crystal, space group, method, remark, calculated band gap Eg [eV]
BaErReN4, P21/m, hybrid DFT (HSE06), 4f levels left out, 3.17